First-principles data

Task: estimate the r²SCAN+rVV10 shifted to the HSE06 gap result for monoclinic Ag3 Br6 Gd1 in C2, #5.
Answer: optical absorption edge at 1 μm⁻¹ (direct transitions only) 3.58 eV, calculated energy difference ΔE (absorption onset minus band gap) 0.29 eV, optical absorption edge at 10 μm⁻¹ (direct transitions only) 4.94 eV, direct contribution to the absorption coefficient at 589 nm 0.00 per μm and ideal solar cell efficiency η (thickness L = 0.5 μm, direct absorption) 0.9 %

Task: estimate the r²SCAN+rVV10 result for orthorhombic As4 Mg3 Rb2 Si1 in C222, #21.
Answer: hole mass along the b-axis 0.50 m_e, m_h* along a 0.93 m_e and hole effective mass along [001] 2.0 m_e